We ran PBE+D3(BJ) on 15R-silicon carbide (remark: doubtful: it includes the strain energy of another functional's geometry) and found that its E<sub>form</sub> is -0.37 eV per atom. Experimentally, it has a formation enthalpy of -65.6 kJ/mol (15R, 298 K).